Calculated properties

Calculations on tetragonal zirconia (001) on cubic strontium titanate (100) with r2SCAN+rVV10 with HSE06 band edges yield a valence-band offset (ZrO₂ minus SrTiO₃) of -1.06 eV and a conduction-band offset (ZrO₂ minus SrTiO₃) of 1.30 eV. Calculations on Al₄GaAgS₈ (P-42m, no. 111) with r²SCAN yield an elastic constant C11 of 73.6 GPa, an elastic constant C12 of 46.9 GPa, an elastic constant C13 of 28.4 GPa, an elastic constant C33 of 54.9 GPa, an elastic constant C44 of 19.3 GPa and an elastic constant C66 of 51.5 GPa. Calculations on Pt₆Pd₅V (Cmmm, no. 65) with r²SCAN yield a Drude plasma frequency of 4.58 eV, a root mean square (RMS) electron velocity on the Fermi surface of 3.20 ×10⁵ m/s, a λ × ρ_0 of 8.65 ×10⁻¹⁶ Ω m², a smallest intraband plasma frequency of 4.03 eV, a max. plasma freq. of 5.00 eV and a ρ × λ (best axis) of 7.17 ×10⁻¹⁶ Ω m². With r2SCAN+rVV10, we obtain for Rb3TlCe3Se8 (R-3m) a calculated band-gap energy (incl. SOC) of 0.00 eV.